First-principles data

[r2SCAN] tetragonal ordered AlAs₀.₅P₀.₅ [I4̄2d, no. 122]: phonon contribution to the entropy (T = 50 K) = 3.0 J/(mol K), phonon contribution to the entropy (T = 100 K) = 12.0 J/(mol K), phonon contribution to the entropy (T = 200 K) = 31.2 J/(mol K), phonon contribution to the entropy (T = 298 K) = 46.8 J/(mol K), phonon contribution to the entropy (T = 600 K) = 78.8 J/(mol K), phonon contribution to the entropy (T = 1000 K) = 103.6 J/(mol K)
[r2SCAN] orthorhombic YRhO₃ [Pnma, no. 62]: phonon contribution to the entropy (T = 50 K) = 5.0 J/(mol K), phonon contribution to the entropy (T = 100 K) = 21.5 J/(mol K), phonon contribution to the entropy (T = 200 K) = 61.0 J/(mol K), phonon contribution to the entropy (T = 298 K) = 95.5 J/(mol K), phonon contribution to the entropy (T = 600 K) = 170.5 J/(mol K), phonon contribution to the entropy (T = 1000 K) = 231.5 J/(mol K)
[r²SCAN+rVV10] orthorhombic PbSnS₃ [Pnma, no. 62]: phonon contribution to the entropy (T = 50 K) = 27.5 J/(mol K), phonon contribution to the entropy (T = 100 K) = 65.5 J/(mol K), phonon contribution to the entropy (T = 200 K) = 129.5 J/(mol K), phonon contribution to the entropy (T = 298 K) = 174.0 J/(mol K), phonon contribution to the entropy (T = 600 K) = 257.5 J/(mol K), phonon contribution to the entropy (T = 1000 K) = 320.5 J/(mol K)
[r²SCAN+rVV10] monoclinic CuC₄N₂H₄Cl₂ [C2/m, no. 12]: phonon contribution to the entropy (T = 50 K) = 20 J/(mol K), phonon contribution to the entropy (T = 100 K) = 58 J/(mol K), phonon contribution to the entropy (T = 200 K) = 129 J/(mol K), phonon contribution to the entropy (T = 298 K) = 185 J/(mol K), phonon contribution to the entropy (T = 600 K) = 316 J/(mol K), phonon contribution to the entropy (T = 1000 K) = 442 J/(mol K)
[r2SCAN] cubic Dy₂Sn₂O₇ [Fd3̄m, no. 227]: phonon contribution to the entropy (T = 50 K) = 18 J/(mol K), phonon contribution to the entropy (T = 100 K) = 60 J/(mol K), phonon contribution to the entropy (T = 200 K) = 152 J/(mol K), phonon contribution to the entropy (T = 298 K) = 229 J/(mol K), phonon contribution to the entropy (T = 600 K) = 395 J/(mol K), phonon contribution to the entropy (T = 1000 K) = 529 J/(mol K)
[r2SCAN] tetragonal Mg₃P₂ [P4₂/nmc, no. 137]: phonon contribution to the entropy (T = 50 K) = 6.0 J/(mol K), phonon contribution to the entropy (T = 100 K) = 29.0 J/(mol K), phonon contribution to the entropy (T = 200 K) = 81.5 J/(mol K), phonon contribution to the entropy (T = 298 K) = 123.0 J/(mol K), phonon contribution to the entropy (T = 600 K) = 204.0 J/(mol K), phonon contribution to the entropy (T = 1000 K) = 266.5 J/(mol K) [measured: Mg3P2 (Ia-3): standard entropy 77 J/(mol K) (298 K)]
[r2SCAN] alpha-FeP4 [P21/c]: phonon contribution to the entropy (T = 50 K) = 1.5 J/(mol K), phonon contribution to the entropy (T = 100 K) = 12.0 J/(mol K), phonon contribution to the entropy (T = 200 K) = 49.5 J/(mol K), phonon contribution to the entropy (T = 298 K) = 85.0 J/(mol K), phonon contribution to the entropy (T = 600 K) = 162.0 J/(mol K), phonon contribution to the entropy (T = 1000 K) = 223.0 J/(mol K)
[r²SCAN+U] KCeF4 [Pnma]: phonon contribution to the entropy (T = 50 K) = 12.6 J/(mol K), phonon contribution to the entropy (T = 100 K) = 46.8 J/(mol K), phonon contribution to the entropy (T = 200 K) = 116.4 J/(mol K), phonon contribution to the entropy (T = 298 K) = 167.4 J/(mol K), phonon contribution to the entropy (T = 600 K) = 266.4 J/(mol K), phonon contribution to the entropy (T = 1000 K) = 342.0 J/(mol K)
[r2SCAN] cubic Ru₂ZrGe [Fm3̄m, no. 225]: phonon contribution to the entropy (T = 50 K) = 6.4 J/(mol K), phonon contribution to the entropy (T = 100 K) = 32.4 J/(mol K), phonon contribution to the entropy (T = 200 K) = 83.6 J/(mol K), phonon contribution to the entropy (T = 298 K) = 119.6 J/(mol K), phonon contribution to the entropy (T = 600 K) = 186.8 J/(mol K), phonon contribution to the entropy (T = 1000 K) = 237.2 J/(mol K)
[r2SCAN] rhombohedral KZn₄Sb₃O₁₂ [R3, no. 146]: phonon contribution to the entropy (T = 50 K) = 26 J/(mol K), phonon contribution to the entropy (T = 100 K) = 102 J/(mol K), phonon contribution to the entropy (T = 200 K) = 262 J/(mol K), phonon contribution to the entropy (T = 298 K) = 400 J/(mol K), phonon contribution to the entropy (T = 600 K) = 698 J/(mol K), phonon contribution to the entropy (T = 1000 K) = 940 J/(mol K)
[r²SCAN+rVV10] orthorhombic BaCaMgP₂ [Cmc2₁, no. 36]: phonon contribution to the entropy (T = 50 K) = 15.5 J/(mol K), phonon contribution to the entropy (T = 100 K) = 50.0 J/(mol K), phonon contribution to the entropy (T = 200 K) = 111.5 J/(mol K), phonon contribution to the entropy (T = 298 K) = 156.0 J/(mol K), phonon contribution to the entropy (T = 600 K) = 239.5 J/(mol K), phonon contribution to the entropy (T = 1000 K) = 302.0 J/(mol K)
[r2SCAN] monoclinic Ag₂GeF₆ [P2₁/c, no. 14]: phonon contribution to the entropy (T = 50 K) = 52.2 J/(mol K), phonon contribution to the entropy (T = 100 K) = 112.5 J/(mol K), phonon contribution to the entropy (T = 200 K) = 207.0 J/(mol K), phonon contribution to the entropy (T = 298 K) = 277.2 J/(mol K), phonon contribution to the entropy (T = 600 K) = 420.3 J/(mol K), phonon contribution to the entropy (T = 1000 K) = 531.0 J/(mol K)
[r2SCAN] ZrNiSn half-Heusler: phonon contribution to the entropy (T = 50 K) = 6.3 J/(mol K), phonon contribution to the entropy (T = 100 K) = 27.3 J/(mol K), phonon contribution to the entropy (T = 200 K) = 66.6 J/(mol K), phonon contribution to the entropy (T = 298 K) = 93.6 J/(mol K), phonon contribution to the entropy (T = 600 K) = 144.3 J/(mol K), phonon contribution to the entropy (T = 1000 K) = 182.1 J/(mol K)
[r²SCAN+rVV10] monoclinic AgB₄O₆F [C2, no. 5]: phonon contribution to the entropy (T = 50 K) = 25 J/(mol K), phonon contribution to the entropy (T = 100 K) = 66 J/(mol K), phonon contribution to the entropy (T = 200 K) = 133 J/(mol K), phonon contribution to the entropy (T = 298 K) = 191 J/(mol K), phonon contribution to the entropy (T = 600 K) = 332 J/(mol K), phonon contribution to the entropy (T = 1000 K) = 463 J/(mol K)
[r²SCAN+U] trigonal LiMnFeF₆ [P321, no. 150]: phonon contribution to the entropy (T = 50 K) = 12.6 J/(mol K), phonon contribution to the entropy (T = 100 K) = 51.3 J/(mol K), phonon contribution to the entropy (T = 200 K) = 137.7 J/(mol K), phonon contribution to the entropy (T = 298 K) = 207.9 J/(mol K), phonon contribution to the entropy (T = 600 K) = 350.1 J/(mol K), phonon contribution to the entropy (T = 1000 K) = 461.7 J/(mol K)
[r2SCAN] triclinic CeHf₃O₈ [P1̄, no. 2]: phonon contribution to the entropy (T = 50 K) = 18 J/(mol K), phonon contribution to the entropy (T = 100 K) = 64 J/(mol K), phonon contribution to the entropy (T = 200 K) = 161 J/(mol K), phonon contribution to the entropy (T = 298 K) = 245 J/(mol K), phonon contribution to the entropy (T = 600 K) = 427 J/(mol K), phonon contribution to the entropy (T = 1000 K) = 574 J/(mol K)
[r2SCAN] trigonal BaSiTeO₆ [P312, no. 149]: phonon contribution to the entropy (T = 50 K) = 13.5 J/(mol K), phonon contribution to the entropy (T = 100 K) = 41.4 J/(mol K), phonon contribution to the entropy (T = 200 K) = 100.8 J/(mol K), phonon contribution to the entropy (T = 298 K) = 154.8 J/(mol K), phonon contribution to the entropy (T = 600 K) = 282.6 J/(mol K), phonon contribution to the entropy (T = 1000 K) = 389.7 J/(mol K)
[r2SCAN] orthorhombic NdBO₃ [Pnma, no. 62]: phonon contribution to the entropy (T = 50 K) = 6.0 J/(mol K), phonon contribution to the entropy (T = 100 K) = 23.0 J/(mol K), phonon contribution to the entropy (T = 200 K) = 59.5 J/(mol K), phonon contribution to the entropy (T = 298 K) = 89.0 J/(mol K), phonon contribution to the entropy (T = 600 K) = 155.5 J/(mol K), phonon contribution to the entropy (T = 1000 K) = 213.0 J/(mol K)
[r2SCAN] cubic La₃In₂Ga₃O₁₂ [Ia3̄d, no. 230]: phonon contribution to the entropy (T = 50 K) = 26 J/(mol K), phonon contribution to the entropy (T = 100 K) = 104 J/(mol K), phonon contribution to the entropy (T = 200 K) = 274 J/(mol K), phonon contribution to the entropy (T = 298 K) = 418 J/(mol K), phonon contribution to the entropy (T = 600 K) = 724 J/(mol K), phonon contribution to the entropy (T = 1000 K) = 970 J/(mol K)
[r²SCAN+U] orthorhombic AgMgCo₂F₈ [Amm2, no. 38]: phonon contribution to the entropy (T = 50 K) = 22 J/(mol K), phonon contribution to the entropy (T = 100 K) = 80 J/(mol K), phonon contribution to the entropy (T = 200 K) = 203 J/(mol K), phonon contribution to the entropy (T = 298 K) = 299 J/(mol K), phonon contribution to the entropy (T = 600 K) = 492 J/(mol K), phonon contribution to the entropy (T = 1000 K) = 642 J/(mol K)
[r2SCAN] K2Pu2O7 [C2/c]: phonon contribution to the entropy (T = 50 K) = 32 J/(mol K), phonon contribution to the entropy (T = 100 K) = 95 J/(mol K), phonon contribution to the entropy (T = 200 K) = 206 J/(mol K), phonon contribution to the entropy (T = 298 K) = 290 J/(mol K), phonon contribution to the entropy (T = 600 K) = 464 J/(mol K), phonon contribution to the entropy (T = 1000 K) = 600 J/(mol K)
[r2SCAN] hexagonal SrAl₂P₂ [P6₃/mmc, no. 194]: phonon contribution to the entropy (T = 50 K) = 8.0 J/(mol K), phonon contribution to the entropy (T = 100 K) = 34.0 J/(mol K), phonon contribution to the entropy (T = 200 K) = 87.5 J/(mol K), phonon contribution to the entropy (T = 298 K) = 129.0 J/(mol K), phonon contribution to the entropy (T = 600 K) = 210.5 J/(mol K), phonon contribution to the entropy (T = 1000 K) = 273.0 J/(mol K)
[r²SCAN+rVV10] orthorhombic Ba₂Bi₃ [Immm, no. 71]: phonon contribution to the entropy (T = 50 K) = 74.0 J/(mol K), phonon contribution to the entropy (T = 100 K) = 147.0 J/(mol K), phonon contribution to the entropy (T = 200 K) = 230.0 J/(mol K), phonon contribution to the entropy (T = 298 K) = 279.0 J/(mol K), phonon contribution to the entropy (T = 600 K) = 366.0 J/(mol K), phonon contribution to the entropy (T = 1000 K) = 429.5 J/(mol K)
[r²SCAN+U] monoclinic Li₂MnO₃: phonon contribution to the entropy (T = 50 K) = 1.2 J/(mol K), phonon contribution to the entropy (T = 100 K) = 9.6 J/(mol K), phonon contribution to the entropy (T = 200 K) = 43.2 J/(mol K), phonon contribution to the entropy (T = 298 K) = 79.8 J/(mol K), phonon contribution to the entropy (T = 600 K) = 166.8 J/(mol K), phonon contribution to the entropy (T = 1000 K) = 238.8 J/(mol K)